formula & symmetry & system & method & remark & computed smallest direct gap [eV] \\
\hline
Mo2S3Se & Pm & - & vdW-DF3-opt1 & - & 1.488 \\
CdBe7S5Se3 & P3m1 & - & WC & - & 1.875 \\
Sc2InAl3N6 & P3m1 & on the lattice of Sc2GaAl3N6 & hybrid DFT (HSE06) & - & 3.255 \\
trigonal HgS2Sn & P3m1, No. 156 & uniaxial strain ∥ [11-20]: +1.5% & hybrid DFT (HSE06) & doubtful: two programs disagree under PBEsol & 0.926 \\
half-Heusler GePtTi & - & uniaxial strain ∥ [001]: +2% & SOGGA11 & - & 1.712 \\
tetragonal I5In4Rb & I4/m, No. 87 & +0.75% biaxial strain parallel to (001) & r²SCAN+rVV10 & - & 1.852 \\
trigonal AcLi2NaP2 & P-3m1, No. 164 & (0001)-plane biaxial strain: -4.5%, cell clamped out of plane & DFT (r2SCAN) & - & 1.346 \\
TiHfSSe3 & P3m1 & at 1.5 GPa & hybrid DFT (HSE06) & doubtful & 0.729 \\